Li2VO3 (space group C2/m) by r2SCAN+U => volume of the unit cell 204.7 Å³, number of atoms in the cell 24, volume per atom 8.530 Å³
GeMnSc (space group Pnma, no. 62) by DFT (r2SCAN) (remark: not the ground state) => conventional cell volume 211.4 Å³, number of formula units Z 4, volume per atom 17.61 Å³
HfFeHg4 (space group F-43m) by DFT (r2SCAN) => cell volume V (24 atoms) 504.5 Å³
Ge₄Si₃Sn (space group I4̄2m, no. 121) by GFN1-xTB (tight binding) => unit-cell volume 768.8 Å³, number of formula units Z 4
Li₂O (space group P4₂/mnm, no. 136) by r2SCAN-L => conventional cell volume 55.12 Å³, number of formula units Z 2, volume per atom 9.187 Å³
MoP₂V (space group P6̄m2, no. 187) by DFT (r2SCAN) => cell volume 55.40 Å³, number of atoms in the cell 4, volume per atom 13.85 Å³
BaCu₂O₂ (space group I4₁/amd, no. 141) by DFT-LDA => conventional cell volume (Z = 4) 310.8 Å³
Ag₂Cs₂HfSSe₃ (space group P1, no. 1) by hybrid DFT (HSE06) => volume of the unit cell 290.5 Å³, number of formula units Z 1
LuBiAl2O6 (space group P4/mmm) by SevenNet-0 (machine-learned potential) => volume of the conventional unit cell (10 atoms) 104.1 Å³, volume per atom 10.41 Å³
ScCu4Sn (space group F-43m) by DFT (r2SCAN) => unit cell volume (Z = 4) 349.0 Å³
CaO₆Ta₂ (space group P3̄1m, no. 162) by DFT (r2SCAN) => cell volume V (9 atoms) 119.6 Å³
AlFe₃Si₂ (space group P4/mmm, no. 123) by DFT (r2SCAN) => cell volume V 63.12 Å³, number of formula units Z 1, volume per atom 10.52 Å³